Simulation summary

r2SCAN run on Cu2ZnSnSe2S2 [Fmm2, orthorhombic] finished: cell volume V (Z = 4) = 684.5 Å³
PBEsol run on Zr4RhCu [Cmmm, orthorhombic] finished: cell volume V (12 atoms) = 224.6 Å³